Calculated properties

ErNiSi3 (Cmmm) was studied in DFT (r2SCAN), where its unit cell volume equals 318.4 Å³ and its number of atoms in the cell equals 20.